ZrGe₂O₆ (Pbcn) | r2SCAN with independent particles and HSE06's gap, at long wavelengths | IPA birefringence Δn(0) in the static limit: 0.048 | static refractive index in the independent-particle approximation: 2.02